Computed values

Compound  Space group  Method  Remark  Result
cubic Li2Lu  Fd-3m, cubic  SevenNet-l3i5 (machine-learned potential)  -  volume of the conventional unit cell (24 atoms) 531.9 Å³; volume per atom 22.16 Å³
HfPtS4  C2/m  PET-OMat-S+D3(BJ) (machine-learned potential)  -  volume of the conventional unit cell (Z = 2) 236.2 Å³
monoclinic Mg2Au3Ag4  C2/m, monoclinic  DFT (PBEsol)  -  volume of the conventional unit cell (18 atoms) 304.0 Å³; volume per atom 16.89 Å³
monoclinic Ge3SO6  P21/m, monoclinic  rev-vdW-DF2  -  volume of the conventional unit cell (20 atoms) 280.2 Å³
monoclinic GaAlB2P4  Cm, monoclinic  DFT (PBEsol)  -  volume of the conventional unit cell 247.4 Å³; number of formula units Z 2
CoTiO3  R-3  revPBE  -  volume of the conventional unit cell (hexagonal axes) 318.3 Å³; number of formula units Z 6
tetragonal Hf5W4  I4/mmm, tetragonal  r2SCAN meta-GGA  -  volume of the conventional unit cell (Z = 2) 341.7 Å³
monoclinic Cs2LaReN4  P21, monoclinic  r2SCAN meta-GGA  -  volume of the conventional unit cell (32 atoms) 725.8 Å³; volume per atom 22.68 Å³
tetragonal VNi8  I4/mmm, tetragonal  DFT (PBEsol)  -  volume of the conventional unit cell (Z = 2) 189.1 Å³; volume per atom 10.51 Å³
trigonal ordered Ga0.625Al0.375N  P3m1, trigonal  PET-MAD-S 1.6 (machine-learned potential)  -  volume of the conventional unit cell 176.3 Å³; number of atoms in the cell 16; volume per atom 11.02 Å³
Ca2PdO3  Immm  vdW-DF-cx  -  volume of the conventional unit cell 156.9 Å³; number of formula units Z 2; volume per atom 13.08 Å³
orthorhombic ZrB3  Pmma, orthorhombic  r2SCAN meta-GGA  -  volume of the conventional unit cell (64 atoms) 611.2 Å³
monoclinic Ti5Au  C2/m, monoclinic  PET-MAD-S 1.6 (machine-learned potential)  doubtful: it relaxed to a cell whose proportions differ from the given one's by over 8%  volume of the conventional unit cell (Z = 2) 203.5 Å³; volume per atom 16.96 Å³
monoclinic Sc6CoPtCu4  C2/m, monoclinic  HSE06 hybrid DFT  -  volume of the conventional unit cell 408.5 Å³; number of atoms in the cell 24
rhombohedral Pd3CuAu2In6  R-3, rhombohedral  HSE06 hybrid DFT  -  volume of the conventional unit cell (hexagonal axes, Z = 3) 754.1 Å³; volume per atom 20.95 Å³
cubic Cu7Ni5Al4  P-43m, cubic  r2SCAN meta-GGA  -  volume of the conventional unit cell (Z = 1) 184.9 Å³; volume per atom 11.56 Å³
tetragonal Pd2Si  I4/mmm, tetragonal  r2SCAN meta-GGA  -  volume of the conventional unit cell 91.86 Å³; number of formula units Z 2; volume per atom 15.31 Å³
tetragonal W2NbSb  P42/mmc, tetragonal  r2SCAN meta-GGA  -  volume of the conventional unit cell (Z = 2) 137.0 Å³
baddeleyite-type TiO2  P21/c  SevenNet-0 (machine-learned potential)  -  volume of the conventional unit cell (Z = 4) 119.1 Å³; volume per atom 9.924 Å³
hexagonal Ti2S  P63/mmc, hexagonal  mBEEF  -  volume of the conventional unit cell (Z = 2) 95.64 Å³
monoclinic Ni2ScIn2SnO8  C2/m, monoclinic  r2SCAN meta-GGA  -  volume of the conventional unit cell 345.8 Å³; number of formula units Z 2
monoclinic In3Ga5N8  Pm, monoclinic  MACE-MPA-0 (machine-learned potential)  -  volume of the conventional unit cell 210.4 Å³; number of formula units Z 1; volume per atom 13.15 Å³
trigonal ordered Ge0.5Si0.5C  P3m1, trigonal  GFN1-xTB (tight binding)  -  volume of the conventional unit cell 47.20 Å³; number of atoms in the cell 4
Al4AsP3O16  I-4  DFT (PBEsol)  -  volume of the conventional unit cell 764.2 Å³; number of formula units Z 2; volume per atom 15.92 Å³